Simulation summary

We ran r2SCAN on Zr3VIn2C2 (space group No. 156) and found that its V–C nearest-neighbor distance is 2.13 angstrom, its Zr–C nearest-neighbor distance is 2.28 angstrom, its V–In nearest-neighbor distance is 2.97 angstrom and its Zr–In nearest-neighbor distance is 3.17 angstrom.
We ran r²SCAN+rVV10 on ordered K0.5Na0.5AlBr4 (space group No. 148) and found that its Al–Br nearest-neighbor distance is 2.30 angstrom, its Na–Br nearest-neighbor distance is 2.96 angstrom and its K–Br nearest-neighbor distance is 3.71 angstrom.
We ran r2SCAN on MgNi3N (space group No. 221) and found that its Ni–N nearest-neighbor distance is 1.89 angstrom and its Mg–Ni nearest-neighbor distance is 2.67 angstrom.
We ran r2SCAN on NbV4Cr5 (space group No. 123) and found that its V–Cr nearest-neighbor distance is 2.55 angstrom and its Nb–Cr nearest-neighbor distance is 2.67 angstrom.
When K2CeUO6 (space group Fm-3m) is calculated with r2SCAN, the U–O nearest-neighbor distance is 2.08 angstrom, the Ce–O nearest-neighbor distance is 2.24 angstrom and the K–O nearest-neighbor distance is 3.06 angstrom.
We ran r2SCAN on Zr4GeP2 (space group Cmcm) and found that its Zr–P nearest-neighbor distance is 2.52 angstrom and its Zr–Ge nearest-neighbor distance is 2.70 angstrom.
When SrCu4Au8 (space group No. 139) is calculated with r2SCAN, the Cu–Au nearest-neighbor distance is 2.65 angstrom, the minimum Cu–Cu interatomic distance is 2.65 angstrom and the Sr–Au nearest-neighbor distance is 3.12 angstrom.
We ran r2SCAN on AlB2-type NbB2 (space group P6/mmm) and found that its minimum B–B interatomic distance is 1.79 angstrom and its Nb–B nearest-neighbor distance is 2.44 angstrom.
When C7H11ClN2OS (space group No. 5) is calculated with r²SCAN+rVV10, the H–O nearest-neighbor distance is 0.98 angstrom, the C–H nearest-neighbor distance is 1.08 angstrom, the C–N nearest-neighbor distance is 1.34 angstrom, the C–S nearest-neighbor distance is 1.72 angstrom and the H–Cl nearest-neighbor distance is 2.06 angstrom.
We ran r2SCAN on AgPt2Te3 (space group No. 164) and found that its Pt–Te nearest-neighbor distance is 2.61 angstrom and its Ag–Pt nearest-neighbor distance is 2.86 angstrom.
We ran r2SCAN on YCuAsO (space group No. 129) and found that its Y–O nearest-neighbor distance is 2.23 angstrom and its Cu–As nearest-neighbor distance is 2.42 angstrom.
When Zr5Ti7O24 (space group No. 3) is calculated with r2SCAN, the Ti–O nearest-neighbor distance is 1.85 angstrom and the Zr–O nearest-neighbor distance is 2.02 angstrom.
We ran r²SCAN+rVV10 on Rb3K3Se4S2 (space group No. 189) and found that its minimum S–S interatomic distance is 2.14 angstrom, its minimum Se–Se interatomic distance is 2.40 angstrom, its Rb–S nearest-neighbor distance is 3.28 angstrom and its K–S nearest-neighbor distance is 3.33 angstrom.
When mercury(II) iodide nitrate (space group No. 62) is calculated with r²SCAN+rVV10, the N–O nearest-neighbor distance is 1.25 angstrom, the Hg–O nearest-neighbor distance is 2.64 angstrom and the Hg–I nearest-neighbor distance is 2.69 angstrom.
When Rb4In2S5 (space group No. 2) is calculated with r²SCAN+rVV10, the In–S nearest-neighbor distance is 2.39 angstrom and the Rb–S nearest-neighbor distance is 3.14 angstrom.
We ran r2SCAN on Sc3PtN (space group No. 63) and found that its Sc–N nearest-neighbor distance is 2.22 angstrom and its Sc–Pt nearest-neighbor distance is 2.78 angstrom.